Computed values

formula  symmetry  functional  net moment per formula unit [μB]
Na3La2PuS6  C2/m  r²SCAN+rVV10  5.00
orthorhombic Ga<sub>3</sub>AsP<sub>3</sub>H<sub>3</sub>  Cmc2<sub>1</sub>, orthorhombic  HSEsol  0.00